Simulation summary

| compound | symmetry | method | remark | result |
|---|---|---|---|---|
| Sc2ZrO | Cmmm | DFT-PBEsol | - | unit cell volume (8 atoms) 136.1 Å³ |
| hafnium niobium nitride Hf<sub>2</sub>Nb<sub>2</sub>N<sub>3</sub> | R3m | PET-OMat-S (machine-learned potential) | - | unit cell volume (hexagonal axes, 21 atoms) 269.8 Å³ |
| palladium selenide Pd<sub>3</sub>Se<sub>2</sub> | R32 | DFT-PBEsol | - | unit cell volume (hexagonal axes) 275.0 Å³; number of atoms in the cell 15; volume per atom 18.33 Å³ |
| indium zirconium nitride In<sub>2</sub>Zr<sub>9</sub>N<sub>9</sub> | I4/mmm | DFT (r2SCAN) | - | unit cell volume 551.2 Å³; number of atoms in the cell 40 |
| intermetallic MgGa<sub>3</sub>Sn | Pmmn | DFT (r2SCAN) | - | unit cell volume 209.6 Å³; number of formula units Z 2; volume per atom 20.96 Å³ |
| yttrium vanadium boride YVB<sub>4</sub> | Pbam | r2SCAN+rVV10 | - | unit cell volume (24 atoms) 238.8 Å³; volume per atom 9.950 Å³ |
| intermetallic ZrPdPtZn | I-4m2 | DFT (r2SCAN) | - | unit cell volume (8 atoms) 129.0 Å³ |
| iron oxide FeO | P4<sub>2</sub>/mmc | DFT-PBEsol | not the ground state | unit cell volume (4 atoms) 38.91 Å³ |